Simulation summary

Crystal	Space group	Theory	Result
NbFeS4	P-6m2	PBE+D3(BJ)	volume of the conventional unit cell (6 atoms) 102.6 Å³
VTiO4	Cmmm	SevenNet-l3i5 (machine-learned potential)	volume of the conventional unit cell (12 atoms) 126.0 Å³
AgIF6	Fm-3m	r2SCAN meta-GGA	volume of the conventional unit cell (Z = 4) 682.9 Å³
ordered GaSe0.25S0.75	Cm	rVV10	volume of the conventional unit cell 370.7 Å³; number of atoms in the cell 16; volume per atom 23.17 Å³
Cu5PtNi5W	Cm	r2SCAN meta-GGA	volume of the conventional unit cell (24 atoms) 281.8 Å³
PtCs2Cl2Br2	Pmm2	r2SCAN meta-GGA	volume of the conventional unit cell (Z = 1) 278.9 Å³
arsenopyrite-type FeAsSe	-	GGA-PBEsol	volume of the conventional unit cell 184.6 Å³; number of atoms in the cell 12
PtTa4	I4/m	r2SCAN meta-GGA	volume of the conventional unit cell 173.7 Å³; number of atoms in the cell 10
ScMg2Au	F-43m	r2SCAN meta-GGA	volume of the conventional unit cell 306.4 Å³; number of atoms in the cell 16
antifluorite dimagnesium silicide	-	SCAN	volume of the conventional unit cell (12 atoms) 253.4 Å³
grumiplucite (Bi2HgS4)	C2/m	GGA-PBEsol	volume of the conventional unit cell (28 atoms) 694.5 Å³
Al2Hf6N	Fm-3m	r2SCAN meta-GGA	volume of the conventional unit cell 667.4 Å³; number of atoms in the cell 36; volume per atom 18.54 Å³